Simulation summary

Calculations on MoSi7Se8S7F (P1, triclinic) with r²SCAN+rVV10 yield a cell volume V of 586.8 Å³, a number of formula units Z of 1 and a volume per atom of 24.45 Å³.

Calculations on NaCaP (F-43m, cubic) with MS2 yield a cell volume V of 307.5 Å³ and a number of formula units Z of 4.

Calculations on orthorhombic calcium zirconate (Pnma, orthorhombic) with SevenNet-l3i5 (machine-learned potential) yield a cell volume V (20 atoms) of 266.5 Å³.

Calculations on PbGa (Pm-3m) with PBE yield a cell volume V of 51.62 Å³ and a number of atoms in the cell of 2.

Calculations on Pb6TeS2Se3 (Cm, monoclinic) with r2SCAN yield a cell volume V of 733.3 Å³ and a number of atoms in the cell of 24.

Calculations on Mn4RhS8 (C2/m, monoclinic) with r2SCAN yield a cell volume V (Z = 2) of 456.0 Å³ and a volume per atom of 17.54 Å³.

Calculations on AlGaAs2 (Cm) with MACE-MPA-0+D3(BJ) (machine-learned potential) yield a cell volume V of 182.6 Å³ and a number of formula units Z of 2.

Calculations on Ag2AlBZrO6 (R3m) with SCAN yield a cell volume V (hexagonal axes, Z = 3) of 421.3 Å³.

Calculations on CsO4Br (I41/amd) with PBEsol yield a cell volume V (Z = 4) of 483.0 Å³ and a volume per atom of 20.13 Å³.

Calculations on NaNbSe2 (P63/mmc, hexagonal) with HSEsol yield a cell volume V of 157.4 Å³ and a number of formula units Z of 2.

With PET-OMAD-S (machine-learned potential), we obtain for ZrPt2Zn (Fm-3m, cubic) a cell volume V of 259.4 Å³ and a number of atoms in the cell of 16.

With r²SCAN+rVV10+SOC, we obtain for PbHg2ZnTe4 (P-4m2, tetragonal) a cell volume V (8 atoms) of 283.2 Å³.

With SevenNet-0 (machine-learned potential), we obtain for alpha-tantalum a cell volume V (2 atoms) of 36.61 Å³.

With PBE, we obtain for La2PdO4 (Cmce, orthorhombic) a cell volume V (Z = 4) of 428.2 Å³ and a volume per atom of 15.29 Å³.

Calculations on Co3PtGeSi3 (R3, rhombohedral) with MACE-MPA-0 (machine-learned potential) yield a cell volume V (hexagonal axes) of 289.9 Å³ and a number of atoms in the cell of 24.

With PBEsol, we obtain for AlNO4 (P3221) a cell volume V (Z = 3) of 176.8 Å³.